Calculated properties

At the PBEsol+SOC level, U2Ni2Sn [P4/mbm] shows a net spin moment of 0.28 μB/atom. At the r2SCAN+U level, SrCaMnTiO6 [P21] shows a net spin moment of 0.00 μB/atom. According to DFT (r2SCAN), Mn2FeCo [P4/mmm] has a net spin moment of 0.73 μB/atom. According to r2SCAN+rVV10, As2Se3 [C2/m] has a net spin moment of 0.00 μB/atom. According to DFT (r2SCAN), CoRhO4 [P2/m] has a net spin moment of 0.29 μB/atom. At the DFT (r2SCAN) level, Tl2Ru2O7 [Fd-3m] shows a net spin moment of 0.00 μB/atom. At the DFT (r2SCAN) level, a (0001) film of CrCo3 (approx. thickness 8 Å, Ir instead of the outermost Co) (remark: doubtful: the cells may be in different spin or electronic states, so their differences needn't come from the stated change) shows a net spin moment of 0.22 μB/atom. According to hybrid DFT (HSE06), Cs5Ti4O6F9 [P63/mmc] has a net spin moment of 0.00 μB/atom. At the r2SCAN+rVV10 level, Hf2VS3Te3 [P3m1] shows a net spin moment of 0.14 μB/atom. According to hybrid DFT (HSE06), Cr2AuSe4 [Fd-3m] (up-up-down-down magnetic structure) has a net spin moment of 0.00 μB/atom. At the DFT-PBEsol level, MgMnO2 [P21/m] shows a net spin moment of 0.00 μB/atom. At the DFT (r2SCAN) level, K8Ru4Nb3SbO24 [Pm-3m] shows a net spin moment of 0.00 μB/atom. At the DFT-PBEsol level, γ-Ni2SiO4 (-1% [111] uniaxial strain) shows a net spin moment of 0.57 μB/atom. At the DFT (r2SCAN) level, MoCo5Ga4 [P4/mmm] shows a net spin moment of 0.01 μB/atom. According to hybrid DFT (HSE06), MnPt3O8 [P2/m] (remark: the magnetic order is undecided) has a net spin moment of 0.00 μB/atom. According to r2SCAN+rVV10, AgTcH2F8 [P-1] has a net spin moment of 0.17 μB/atom.